Computed values

ZnPt₆Ta (#123) / r2SCAN / theoretical Eg^SOC 0.00 eV
AlCuSeS (#24), free carriers (electrons) / r²SCAN + spin-orbit coupling / S (900 K, doping 1e+18 cm⁻³) -490 μV/K / S (900 K, doping 1e+19 cm⁻³) -300 μV/K / S (900 K, doping 1e+20 cm⁻³) -155 μV/K
Ba₃S₄Br₂ (#15) / r²SCAN+rVV10 shifted to the HSE06 gap / static refractive index n(0) 2.05 / ion-clamped dielectric constant 4.19 / index of refraction at 589 nm 2.12 / long-wavelength refractive-index anisotropy 0.127 / birefringence Δn at 589 nm 0.159 / reciprocal dispersive power 19
TiCoPdSn (I-4m2) / r2SCAN / ħω_p 2.52 eV / vF,rms 3.01 ×10⁵ m/s / bulk resistivity × electron mean free path 26.0 ×10⁻¹⁶ Ω m² / smallest principal plasma frequency 2.34 eV / largest principal value of ωp 2.86 eV / electrical resistivity times electron mean free path (ρ·λ) for transport along the best axis 16.3 ×10⁻¹⁶ Ω m²